compound & space group & method & V/N [Å³ per atom] \\
\hline
tetragonal PtCu$_2$ & I4/mmm & GGA-PBEsol & 13 \\